DFT results

* CrPt5 (space group P4/mmm): PBEsol total spin moment 0.42 μB/formula unit
* ScFe2Rh5 (space group I4/mmm): PBE total spin moment 0.00 μB/formula unit
* PtSc7W12O48 (space group P1): r2SCAN (remark: the magnetic order is undecided) total spin moment 1.00 μB/formula unit
* Co3Cd2C (space group P4_332): PBE (remark: another spin order may be lower) total spin moment 2.09 μB/formula unit
* B20-type manganese monogermanide: r2SCAN (remark: other calculations of this phase find no net moment) total spin moment 2.22 μB/formula unit
* Cu3SF (space group P31c): HSE06+D3 total spin moment 0.00 μB/formula unit
* MgTa4Se8 (space group C2/m): r2SCAN total spin moment 0.00 μB/formula unit
* Sc6AsSe5 (space group C2/m): r2SCAN total spin moment 0.00 μB/formula unit